Simulation summary

K<sub>2</sub>MnGeSe<sub>4</sub> (space group I-42m); r2SCAN+rVV10; separation of the two highest valence bands in the VBM spin channel 0.00 eV
LiCu(SO4)F (space group C2/c); DFT-r2SCAN; separation of the two highest valence bands in the VBM spin channel 0.01 eV
Br6CdCeK (space group #163); r2SCAN+U; separation of the two highest valence bands in the VBM spin channel 0.00 eV; absolute VBM↑–VBM↓ separation 1.36 eV
Ag2ScO4 (space group C2/c); DFT-r2SCAN; separation of the two highest valence bands in the VBM spin channel 0.00 eV
NaMnBrF<sub>2</sub> (space group P2<sub>1</sub>/m); r2SCAN+U; separation of the two highest valence bands in the VBM spin channel 0.00 eV
NaLiCe2S4 (space group Imma); DFT-r2SCAN; separation of the two highest valence bands in the VBM spin channel 0.00 eV; absolute VBM↑–VBM↓ separation 2.15 eV
K<sub>4</sub>NpO<sub>2</sub>(SO<sub>4</sub>)<sub>2</sub>Cl (space group P2/c); DFT-r2SCAN; separation of the two highest valence bands in the VBM spin channel 0.00 eV; absolute VBM↑–VBM↓ separation 1.57 eV
BaCo(PO<sub>4</sub>)<sub>2</sub> (space group C2/m); r2SCAN+U; separation of the two highest valence bands in the VBM spin channel 0.03 eV
8H hexagonal barium manganite; r2SCAN+U; separation of the two highest valence bands in the VBM spin channel 0.00 eV
CmSb<sub>3</sub>O<sub>9</sub> (space group Cmcm); DFT-r2SCAN; separation of the two highest valence bands in the VBM spin channel 0.02 eV
magnesium manganese oxide (Mg<sub>7</sub>Mn<sub>5</sub>O<sub>12</sub>) (space group P3m1); r2SCAN+U; separation of the two highest valence bands in the VBM spin channel 0.01 eV
gadolinium pyrosilicate (Gd<sub>2</sub>Si<sub>2</sub>O<sub>7</sub>) (space group P2<sub>1</sub>/c); DFT-r2SCAN; separation of the two highest valence bands in the VBM spin channel 0.00 eV